DFT results

formula, space group, system, functional, result, observed
WRu3Ge4, R3, -, PBEsol+DMFT, electronic specific heat coefficient 15.088 mJ/(mol K²), -
Zn3W2O9, P21/m, -, "a learned potential, harmonic, at constant volume, without any electrons' part, on a structure that the potential relaxed and DFT didn't", harmonic phonon heat capacity at 298 K calculated with a machine-learned potential 266 J/(mol K), -
Ti3O3N2, "Cm, #8", -, r2SCAN, S_vib(50 K) 3.2 J/(mol K); S_vib(100 K) 21.6 J/(mol K); S_vib(200 K) 74.4 J/(mol K); S_vib(298 K) 124.8 J/(mol K); S_vib(600 K) 240.8 J/(mol K); S_vib(1000 K) 336.8 J/(mol K), -
CoRhCaP2, "I-4m2, #119", -0.75% biaxial strain in the (100) plane, PBEsol+DMFT, electronic specific heat coefficient 9.510 mJ/(mol K²), -
zeta′-SnAu5, -, -, r2SCAN, energy above the hull (EAH) 35 meV per atom; cohesive energy per atom 3.40 eV per atom; total density of states (TDOS) at E_F 0.28 per eV per atom; unrenormalized Sommerfeld coefficient γ_0 3.90 mJ/(mol K²); calculated density 16.6 g/cm3; spin-orbit-corrected formation energy per atom -0.001 eV per atom, "density 16300 kg/m³ (ζ'), formation enthalpy -34.8 kJ/mol (ζ′, hcp)"
Ga2Nb2ZrHf, "P4/mmm, #123", -, PBEsol+DMFT, electronic specific heat coefficient 12.786 mJ/(mol K²), -
Pt2RhYSi2, "P-3m1, #164", -, r2SCAN, energy above the hull (EAH) 57 meV per atom; cohesive energy per atom 6.12 eV per atom; total density of states (TDOS) at E_F 0.31 per eV per atom; unrenormalized Sommerfeld coefficient γ_0 4.44 mJ/(mol K²); calculated density 10.62 g/cm3; spin-orbit-corrected formation energy per atom -1.065 eV per atom, -
CaAgZnAl, F-43m, -, r2SCAN, energy above the hull (EAH) 111 meV per atom; cohesive energy per atom 2.71 eV per atom; total density of states (TDOS) at E_F 0.32 per eV per atom; unrenormalized Sommerfeld coefficient γ_0 3.04 mJ/(mol K²); calculated density 5.21 g/cm3, -